Stillinger-Weber (force field) predicts that Zn₄SSeTe₂ (P4̄m2) has a cell volume of 199.3 Å³ and a number of atoms in the cell of 8.

DFT (r2SCAN) predicts that Ca₃MgZn₂N₂Bi₂ (Pm) has a cell volume (10 atoms) of 215.3 Å³.

DFT (r2SCAN) predicts that RuVSi (Ima2) has a cell volume V (Z = 12) of 483.8 Å³.

r2SCAN+rVV10 gives Ba₅As₃ (P6₃/mcm) a volume of the unit cell (16 atoms) of 590.2 Å³.